Task: estimate the r2SCAN result for Hf₂Rh (space group I4/mmm).
Answer: 11 component of the elastic stiffness tensor in Voigt notation 225 GPa, 12 component of the elastic stiffness tensor in Voigt notation 132 GPa, 13 component of the elastic stiffness tensor in Voigt notation 123 GPa, 33 component of the elastic stiffness tensor in Voigt notation 207 GPa, 44 component of the elastic stiffness tensor in Voigt notation 76.7 GPa and 66 component of the elastic stiffness tensor in Voigt notation 72.0 GPa

Task: estimate the PBEsol + spin-orbit coupling result for 1T-tantalum carbosulfide (space group P3̄m1).
Answer: resistivity at room temperature with current parallel to a 32 μΩ-cm and c-axis resistivity at room temperature 570 μΩ-cm

Task: estimate the HSE06 result for Tl₃TiF₆ (space group Immm).
Answer: magnitude of the largest Ti magnetic moment within atomic spheres 0.72 μB

Task: estimate the HSE06 result for HfSi₂C₃ (space group P3m1).
Answer: electron effective mass 2.08 mₑ

Q: What does r2SCAN + spin-orbit coupling give for Na₆MnBr₆Cl₂ (space group Fm3̄m)?
A: The magneto-crystalline anisotropy energy density K_MCA is -0.0045 MJ/m³ and the E_MCA is -0.011 meV per magnetic atom.

Q: What does HSEsol give for Pu₄SeS₃ (space group Pm3̄m) ((001) in-plane biaxial strain of +0.8%)?
A: The computed band gap is 0.00 eV.

Task: estimate the r2SCAN+rVV10 result for SrPtBi3 (space group Pmn21).
Answer: computed band-gap energy (incl. SOC) 0.00 eV

Task: estimate the r2SCAN result for MgAu(SeO₃)₂ (space group C2/m).
Answer: highest spin moment in any atom-centred sphere 0.45 μB

Task: estimate the HSE06 result for Tl₃Cr₂O₈ (space group R3̄m).
Answer: magnitude of the largest Tl magnetic moment within atomic spheres 0.22 μB

Task: estimate the LDA result for Ga₂Al₄P₃As₃ (space group P3m1).
Answer: harmonic average of the effective mass of holes over crystal directions 0.305 mₑ

Q: What does PBEsol give for a (101̄0)-oriented CsVMo₂O₈ surface (space group P3̄m1) (thickness t = 9.8 Å)?
A: The γ_surf is 0.97 J m⁻².

Task: estimate the HSE06 + spin-orbit coupling result for CsCeCuS₃ (space group Cmcm) (remark: The electrons are so heavy that they may hop rather than move in bands, which the calculation assumes).
Answer: intrinsic carrier concentration n_i at T = 900 K 3.1e+16 cm⁻³

Q: What does r2SCAN give for Ca₂Pd₃Si (space group R3̄m) (remark: metallic, and in good metals electrons carry most of the heat)?
A: The electronic contribution to the thermal conductivity at room temperature (Wiedemann–Franz law) is 61 W/mK, the B/G is 2.59, the longitudinal sound velocity v_L is 4.92 km/s, the transverse sound velocity is 2.48 km/s, the average acoustic velocity is 2.79 km/s, the T_D is 315 K and the minimum lattice thermal conductivity is 0.80 W/mK.

Task: estimate the AM05 result for RbKPdBr₄ (space group Pmmm).
Answer: formation energy per atom -1.35 eV/atom

Task: estimate the HSE06 result for the (110) surface of chalcopyrite CuBSe2 (space group I-42d) (9.3 Å film).
Answer: computed E_g^dir 2.256 eV

Task: estimate the derived from the RPA on the spins' coupling (on r2SCAN+U's orbitals) result for NiWO4 (space group P2/c).
Answer: E_FM − E_AFM for the lowest antiparallel configuration (RPA) 7 meV per magnetic atom

Task: estimate the rev-vdW-DF2 result for PbTaSe₂ (space group P6̄m2).
Answer: formation energy per atom -0.66 eV/atom

Task: estimate the evGW0 from r2SCAN result for Mg₂ZnAs₂ (space group P3m1).
Answer: minimum direct band gap (evGW0) 1.69 eV

Q: What does r2SCAN+rVV10 give for antimony sulfobromide (SbSBr) (space group Pnma) (T = 300 K)?
A: The median v_g (heat carriers, highest-κ direction) is 1.5 km/s and the median heat-carrier lifetime in the most thermally conductive direction is 5.1 ps.

Task: estimate the HSE06 result for Sc substituting for Ca in Ca4GeP (space group P4/mmm) (1 in 16).
Answer: density of states within about 0.4 eV of the Fermi energy 0.353 states/eV per atom

Task: estimate the r2SCAN result for Zr₂Fe₂Rh₂GaAl (space group P4̄m2).
Answer: Zr 4d orbital occupancy per atom 3.1, band center ε_4d − E_F of occupied Zr states -2.65 eV, Fe 3d orbital occupancy per atom 6.8, band center ε_3d − E_F of occupied Fe states -2.22 eV, Rh 4d orbital occupancy per atom 8.3 and band center ε_4d − E_F of occupied Rh states -3.02 eV

Q: What does r2SCAN give for Sr2NiPd4Ge3 (space group P-4m2)?
A: The maximum ρλ over the transport axes is 42.3 ×10⁻¹⁶ Ω m².

Task: estimate the r2SCAN+rVV10 result for Pd₂GeO₆ (space group C2/m).
Answer: root-mean-square displacement of oxygen atoms along a at 298 K 0.082 Å, O rms displacement from equilibrium along b, ⟨u_b²⟩^(1/2), at 298 K 0.068 Å and rms displacement of O along c at 298 K 0.087 Å

Q: What does r2SCAN give for BaAg2SiSTe3 (space group Cm)?
A: The lowest zone-centre optic mode frequency (negative when imaginary) is 12.96 1/cm.